DFT results

formula & symmetry & method & result \\
\hline
Mg₂HgZnTe₄ & P3m1, trigonal & PET-OMat-S (machine-learned potential) & conventional cell volume 270.6 Å³; number of formula units Z 1 \\
CdTe & P6422 & SevenNet-0 (machine-learned potential) & conventional cell volume 194.8 Å³; number of formula units Z 3 \\
PdAlF₆ & C2/m, monoclinic & rVV10 & conventional cell volume 197.0 Å³; number of atoms in the cell 16 \\
RbBeSb & Pnma, orthorhombic & r2SCAN+rVV10 & conventional cell volume 370.4 Å³; number of atoms in the cell 12 \\